Q: What does rev-vdW-DF2 give for SnZnSe2 in P-6m2?
A: The volume of the unit cell (8 atoms) is 249.0 Å³.

Task: estimate the GGA-PBEsol result for Zr8Sn3SiGe4 in Cm.
Answer: volume of the unit cell 629.4 Å³, number of atoms in the cell 32 and volume per atom 19.67 Å³

Q: What does r²SCAN give for Ti2FeRh9 in P4/mmm?
A: The volume of the unit cell (12 atoms) is 165.4 Å³.

Q: What does r²SCAN give for Co3Cu3Sb2 in P-4m2 (remark: doubtful)?
A: The volume of the unit cell is 108.6 Å³, the number of atoms in the cell is 8 and the volume per atom is 13.57 Å³.